DFT results

r2SCAN+rVV10 gives Cu$_{3}$Ga$_{3}$Te$_{4}$Se$_{2}$ [C2] a formation energy of -0.38 eV/atom.
DFT-PBEsol gives wolframite InTaO$_{4}$ [P2/c] ((010)-plane biaxial strain: +1%) an onset of strong absorption (10 per μm) of 4.018 eV, a reflectance at 589 nm of 16.61 %, a refractive index at 589 nm of 2.376, an extinction coefficient at 589 nm of 0.000, a refractive index at 193 nm of 1.857 and an extinction coefficient at 193 nm of 1.549.
DFT-r2SCAN gives weberite-type Dy$_{3}$TaO$_{7}$ [C222$_{1}$] (remark: signs depend on the cell's orientation) a piezoelectric strain coefficient (d14) of -1.3 pC/N, a piezoelectric strain coefficient (d25) of 0.4 pC/N and a piezoelectric strain coefficient (d36) of -3.4 pC/N.
MACE-MPA-0 (machine-learned potential) gives AgCu3Au3 [I4mm] a formation energy of 0.00 eV/atom.
DFT-r2SCAN predicts that EuF$_{3}$ [Pnma] has a mean on site force constant (Eu) of 229 N/m and a mean on site force constant (F) of 100 N/m.
DFT-HSE06 gives Ba$_{2}$InO$_{3}$Cl [P4/nmm] a calculated band gap of 3.40 eV.
DFT-r2SCAN gives C on O's site next to a vacancy of O in monoclinic HfO2 [P21/c] a metastable transition level above valence band (+5/+4) of 1.46 eV, a metastable transition level above valence band (+4/+3) of 1.66 eV, a metastable transition level above valence band (+3/+2) of 1.97 eV, a metastable transition level above valence band (+2/+1) of 1.51 eV and a metastable transition level above valence band (+1/0) of 1.61 eV.
DFT-HSE06 predicts that C$_{13}$H$_{10}$Cl$_{2}$N$_{2}$PdS [P$\bar{1}$] has a calculated band gap of 2.29 eV.
r2SCAN+rVV10 predicts that Ra$_{2}$Cu$_{2}$PuSe$_{5}$ [C2/m] has a mean Bader charge (Ra) of 1.48 e, a mean Bader charge (Cu) of 0.37 e, a mean Bader charge (Pu) of 1.76 e and a mean Bader charge (Se) of -1.09 e.
r2SCAN+SOC predicts that löllingite-type RuAs$_{2}$ (remark: The undoped crystal's own electrons and holes change the coefficient by 10 μV/K or more up to 10¹⁸ per cm³ at 600 K and up to 10²⁰ at 900 K, and the second set's often at heavier doping and lower temperature too. Those values hang on the gap, and on giving electrons and holes the same relaxation time. r2SCAN usually makes a gap too narrow. HSE06 gives these bands a gap of 0.97 eV) has a undoped conductivity over relaxation time (c, 300 K) of 5.1e-05 ×10¹⁸ per Ω m s, a undoped conductivity over relaxation time (c, 600 K) of 0.046 ×10¹⁸ per Ω m s and a undoped conductivity over relaxation time (c, 900 K) of 0.62 ×10¹⁸ per Ω m s.
DD-RSH-CAM gives RbIF [I4/mmm] (on the lattice of CsIF) a calculated smallest direct gap of 4.797 eV.
DFT-r2SCAN gives Li$_{2}$B$_{10}$H$_{10}$ [P6$_{4}$22] a gap slope with pressure of -43.4 meV/GPa, a calculated gap slope with log volume of 0.77 eV, a calculated least direct gap slope with log volume of 0.77 eV and a hydrostatic bulk modulus of 17.7 GPa.
DFT-r2SCAN gives Ba$_{2}$(O$_{2}$)F$_{2}$ [C2/m] a volume of 18.8 Å³/atom.
DFT-PBEsol gives Cu$_{3}$Sn [P6$_{3}$/mmc] ([1$\bar{1}$00]–[11$\bar{2}$0] shear strain: +0.75%) a lowest optical phonon at the zone centre (negative if imaginary) of 85.04 cm⁻¹.
DFT-PBEsol gives a tin dopant on an aluminum site in MoSi2-type Au$_{2}$Al (sublattice concentration 1/16) a density of states within about 0.4 eV of the Fermi level of 0.243 states/eV per atom.
MS0 predicts that the (101) La$_{2}$Pd$_{2}$Sn surface [P4/mbm] (d$_{slab}$ = 12.2 Å) (remark: doubtful: it includes the strain energy of another functional's geometry) has a surface energy of 1.05 J/m2.